Simulation summary

hexagonal Zn3YN3 [P63/mmc], holes in the valence band / HSE06+SOC / highest power factor over relaxation time (300 K) 9.7 ×10¹⁰ W/(m K² s) / highest power factor over relaxation time (600 K) 23 ×10¹⁰ W/(m K² s) / highest power factor over relaxation time (900 K) 33 ×10¹⁰ W/(m K² s)
Cu2MgSnSe4 [P-42m], holes / r²SCAN+SOC (remark: The undoped crystal's own electrons and holes change the coefficient by 10 μV/K or more up to 10²⁰ per cm³ at 300 K, up to 10²¹ at 600 K and up to 10²¹ at 900 K, and the second set's often at heavier doping and lower temperature too. Those values, of which some even have their sign reversed, hang on the overlap, and on giving electrons and holes the same relaxation time. r2SCAN can close a real gap. HSE06 gives these bands a gap of 0.40 eV) / highest power factor over relaxation time (300 K) 14 ×10¹⁰ W/(m K² s) / highest power factor over relaxation time (600 K) 39 ×10¹⁰ W/(m K² s) / highest power factor over relaxation time (900 K) 54 ×10¹⁰ W/(m K² s)
rhombohedral BiSc3B4O12 [R32], holes in the valence band / r²SCAN+SOC / highest power factor over relaxation time (300 K) 9.8 ×10¹⁰ W/(m K² s) / highest power factor over relaxation time (600 K) 14 ×10¹⁰ W/(m K² s) / highest power factor over relaxation time (900 K) 14 ×10¹⁰ W/(m K² s)
monoclinic lutetium titanate [C2/m], holes in the valence band / r²SCAN+SOC / highest power factor over relaxation time (300 K) 9.0 ×10¹⁰ W/(m K² s) / highest power factor over relaxation time (600 K) 14 ×10¹⁰ W/(m K² s) / highest power factor over relaxation time (900 K) 14 ×10¹⁰ W/(m K² s)
orthorhombic BaSbO4B [Pnma], holes in the valence band / r²SCAN+SOC / highest power factor over relaxation time (300 K) 28 ×10¹⁰ W/(m K² s) / highest power factor over relaxation time (600 K) 37 ×10¹⁰ W/(m K² s) / highest power factor over relaxation time (900 K) 39 ×10¹⁰ W/(m K² s)
Cu2ZnSiSeS3 [Cm], electrons / HSE06+SOC / highest power factor over relaxation time (with a coefficient of at least 100 microvolt per K, 300 K) 1.9 ×10¹⁰ W/(m K² s) / highest power factor over relaxation time (with a coefficient of at least 100 microvolt per K, 600 K) 6.3 ×10¹⁰ W/(m K² s)
orthorhombic ordered In0.5Ga0.5N [Pmc21], holes in the valence band / HSE06+SOC / highest power factor over relaxation time (with a coefficient of at least 100 microvolt per K, 300 K) 6.3 ×10¹⁰ W/(m K² s)
cubic InAuHf [F-43m], holes in the valence band / HSE06+SOC / highest power factor over relaxation time (300 K) 9.2 ×10¹⁰ W/(m K² s) / highest power factor over relaxation time (600 K) 23 ×10¹⁰ W/(m K² s) / highest power factor over relaxation time (900 K) 41 ×10¹⁰ W/(m K² s)
orthorhombic La4O4Se2S [Amm2], free carriers (electrons) / r²SCAN+SOC / highest power factor over relaxation time (300 K) 14 ×10¹⁰ W/(m K² s) / highest power factor over relaxation time (600 K) 39 ×10¹⁰ W/(m K² s) / highest power factor over relaxation time (900 K) 62 ×10¹⁰ W/(m K² s)
rhombohedral bismuth indate [R3c], holes in the valence band / HSE06+SOC / highest power factor over relaxation time (300 K) 30 ×10¹⁰ W/(m K² s) / highest power factor over relaxation time (600 K) 40 ×10¹⁰ W/(m K² s) / highest power factor over relaxation time (900 K) 39 ×10¹⁰ W/(m K² s)
LiSi [I41/a], holes / r²SCAN+SOC (remark: The undoped crystal's own electrons and holes change the coefficient by 10 μV/K or more up to 10¹⁹ per cm³ at 300 K, up to 10²⁰ at 600 K and up to 10²⁰ at 900 K, and the second set's often at heavier doping and lower temperature too. Those values, of which some even have their sign reversed, hang on the gap, and on giving electrons and holes the same relaxation time. r2SCAN usually makes a gap too narrow. HSE06 gives these bands a gap of 0.23 eV) / highest power factor over relaxation time (with a coefficient of at least 100 microvolt per K, 300 K) 9.0 ×10¹⁰ W/(m K² s) / highest power factor over relaxation time (with a coefficient of at least 100 microvolt per K, 600 K) 26 ×10¹⁰ W/(m K² s)
monoclinic ordered Mg0.5Zn0.5S [Cm], free carriers (electrons) / r²SCAN+SOC / highest power factor over relaxation time (300 K) 2.0 ×10¹⁰ W/(m K² s) / highest power factor over relaxation time (600 K) 5.5 ×10¹⁰ W/(m K² s) / highest power factor over relaxation time (900 K) 12 ×10¹⁰ W/(m K² s)